DFT results

CaGa2As2O7 (space group R32) was studied in hybrid DFT (HSE06), where its unit cell volume (hexagonal axes) equals 553.9 Å³, its number of formula units Z equals 3 and its volume per atom equals 15.39 Å³.

Within DFT (r2SCAN), CsCu$_2$VS$_4$ (space group Ama2) is found to have a unit cell volume of 775.1 Å³ and a number of atoms in the cell of 32.

Within DFT (r2SCAN), Ca$_4$H$_6$BrCl (space group C2/m) is found to have a unit cell volume of 349.4 Å³ and a number of formula units Z of 2.

Within vdW-DF-C09, Ti2SSeTe2 (space group P3m1, #156) is found to have a unit cell volume (6 atoms) of 140.6 Å³ and a volume per atom of 23.43 Å³.